| Formula | Symmetry | System | Method | Remark | Result |
|---|---|---|---|---|---|
| olivine-type Mg2GeS4(201) surface | - | terminated by S (out of 3 S), with half a layer of Mg, MgS, 2 S (out of 3 S) and Ge beneath, from the bulk band edges | r2SCAN | - | surface ionization energy 6.5 eV |
| CuBiOSe(102) surface | P4/nmm, no. 129 | - | r2SCAN | - | surface ionization energy 4.0 eV |
| InCuSiTe4(001) surface | I-4, no. 82 | terminated by half a layer of Te, with CuIn beneath, from the bulk band edges | HSE06 | - | surface ionization energy 5.0 eV |
| Pb2MgS2Se(10-10) surface | P-3m1, no. 164 | 14.0 Å film | HSE06 | - | surface ionization energy 5.0 eV |
| TiHfS4(100) surface | C2/m, no. 12 | terminated by 2 S, with HfTi beneath, from the bulk band edges | HSE06 | - | surface ionization energy 6.7 eV |
| triclinic CuWO4 | P-1 | (001) surface, ending in O over CuO, from the bulk band edges | r2SCAN | - | surface ionization energy 6.9 eV |
| GaN5O14(100) surface | I-4, no. 82 | - | r2SCAN+rVV10 | - | surface ionization energy 8.2 eV |
| VMg2N3(111) surface | C2/c, no. 15 | N-terminated, with Mg2VN2 beneath, from the bulk band edges | r2SCAN | - | surface ionization energy 3.9 eV |
| InAl3P4 | P-43m | (210) surface, ending in In (out of InAl) over P, half a plane of Al and P, from the bulk band edges | HSE06 | - | surface ionization energy 5.4 eV |
| Na3InP2O8(001) surface | C2/m, no. 12 | terminated by half a layer of Na, with O beneath, from the bulk band edges | r2SCAN | - | surface ionization energy 5.8 eV |
| reidite (ZrSiO4) | I41/a, no. 88 | (110) slab, terminated by 2 O, with ZrSi beneath, from the bulk band edges | r2SCAN | - | surface ionization energy 7.7 eV |
| MgHgI2 | R-3m | (11-20) surface, 8.2 Å film | LDA | doubtful: the cells may differ in a second way, such as a distortion that only some of them made, so their differences needn't come from the stated change | surface ionization energy 5.7 eV |
| Al2CuAgTe4(110) surface | I-4, no. 82 | Te-terminated, with CuAlTe beneath, from the bulk band edges | HSE06 | - | surface ionization energy 5.6 eV |
| SiSe2(0001) surface | P-3m1, no. 164 | - | r2SCAN+rVV10 | - | surface ionization energy 6.0 eV |
| GaSbS3(001) surface | Pnma, no. 62 | S-terminated, with Sb beneath, from the bulk band edges | HSE06 | - | surface ionization energy 6.1 eV |
| GaSc3O6(21-34) surface | R-3, no. 148 | - | r2SCAN | - | surface ionization energy 5.7 eV |
| NbF4(001) surface | I4/mmm, no. 139 | - | r2SCAN | - | surface ionization energy 6.2 eV |
| RhSbS3 | - | Ir substituting for Rh in a sheet, 1 in 8 | r2SCAN+rVV10 | - | ionization potential 5.2 eV |
| BaTa2O11P2(0001) surface | R-3m, no. 166 | terminated by half a layer of Ba, with O beneath, from the bulk band edges | HSE06 | - | surface ionization energy 6.0 eV |
| C16H12MnN2O4 | P-1 | (010) surface, ending in half a plane of H over half a plane of H and C, from the bulk band edges | HSE06 | - | surface ionization energy 5.1 eV |
| BaSrCa2Se4 | P2/m | (10-1) surface, ending in Se over SrCa, from the bulk band edges | HSE06 | - | surface ionization energy 5.2 eV |
| MoDyB4(100) surface | Pbam, no. 55 | terminated by B (out of DyMoB), with B, DyMoB (out of DyMoB2) and B beneath, from the bulk band edges | HSE06 | 4f levels left out | surface ionization energy 4.6 eV |
| BiGaPt2Ti2(101) surface | I-42d, no. 122 | TiBi-terminated, with Pt beneath, from the bulk band edges | r2SCAN | - | surface ionization energy 4.4 eV |
| Tl2Sb2SeS3(100) surface | P-1, no. 2 | - | r2SCAN+rVV10 | - | surface ionization energy 5.2 eV |